In experiments on BaB4O7 (monoclinic, P21/c), the density is 3.57 g/cm³ (single crystal).
Q: What does r2SCAN give for BaB4O7 (Pmn21)?
A: The volumetric mass density is 4.56 g/cm³, the formation energy ΔEcp relative to the most competing phases is -13 meV/atom and the energy of cohesion is 6.70 eV/atom.